BEEF-vdW gives A15 triniobium aluminide (Pm-3n) a unit-cell edge length a of 5.201 Å. Measurements on it find a = 5.187 Å (Cr3Si type, as cast).
r2SCAN+rVV10 with HSE06 band edges predicts that a H_{i} center in Mg2Al2S5 (P-3m1) (growth conditions most conducive to defect formation) has a ΔEf(q = +1) with the Fermi energy at the VBM of 0.08 eV and a ΔEf(q = -1) with the Fermi energy at the VBM of 2.78 eV.
r2SCAN + SOC predicts that Cu2HgSiS4 (I-42m) (remark: The undoped crystal's own electrons and holes change the coefficient by 10 μV/K or more up to 10¹⁸ per cm³ at 600 K and up to 10¹⁹ at 900 K, and the second set's often at heavier doping and lower temperature too. Those values, of which some even have their sign reversed, hang on the gap, and on giving electrons and holes the same relaxation time. r2SCAN usually makes a gap too narrow. HSE06 gives these bands a gap of 1.56 eV) has an intrinsic Seebeck coefficient at 600 K of -377 uV/K and an intrinsic Seebeck coefficient at 900 K of -261 uV/K.
r2SCAN gives Sr2CrPt4Ge3 (P-4m2) a modulus of rigidity (G) of 22.3 GPa, a Young modulus of 62.7 GPa, a Poisson's ratio σ of 0.40, a crystallographic density Dx of 10.4 g/cc, a bulk modulus −V(∂P/∂V) of 108 GPa and a universal anisotropy index A^U of 11.
HSE06+D3 predicts that ordered Mo0.75W0.25Se2 (R3m) has a unit-cell edge length a of 6.535 Å, a c-axis length of 19.66 Å, a crystallographic density Dx of 7.559 g/cc and a mean nearest-neighbour (NN) spacing of 2.507 Å.
r2SCAN+U predicts that manganese antimonate (MnSb2O6) (P-31m) (T = 600 K) has an ω at 50% κph accumulation of 83 cm⁻¹ and an ω at 90% κph accumulation of 292 cm⁻¹.
r2SCAN+rVV10 predicts that Rb2HgCdCl6 (I4/m) has an average volume per atom of 27.7 A^3/atom.
r2SCAN gives ThPt2 (I4/mmm) a stiffness coefficient c11 of 238 GPa, a stiffness coefficient c12 of 121 GPa, a stiffness coefficient c13 of 118 GPa, a stiffness coefficient c33 of 244 GPa, a stiffness coefficient c44 of 70.4 GPa and a stiffness coefficient c66 of 72.4 GPa.
r2SCAN predicts that La2Pd3PtGa2 (P3m1) has an absorption cross section per unit volume of a small sphere in water from 400 to 700 nm of 22 μm²/μm³ and an absorption cross section per unit volume of a small sphere in water from 700 to 1350 nm of 6.3 μm²/μm³.
r2SCAN gives Eu3InO (Pm-3m) (remark: the magnetic order is undecided) a magnetic moment per atom of 0.00 Bohr magnetons per atom.
r2SCAN predicts that a P_{Ge} center in a-O0.6667Ge0.3333 (averaged across sites, EF - E_VBM = 0 eV, reservoirs: black phosphorus and elemental germanium) (remark: the same calculation in HSE06 failed its lab check; a learned potential made the glass) has a defect formation energy E_f in the +1 charge state of -4.08 eV, a defect formation energy E_f in the 0 charge state of -0.40 eV and a defect formation energy E_f in the -1 charge state of 2.87 eV.
r2SCAN+rVV10 predicts that Cs3Ce2SnS6 (C2/m) has a magnetic moment per atom of 0.00 Bohr magnetons per atom.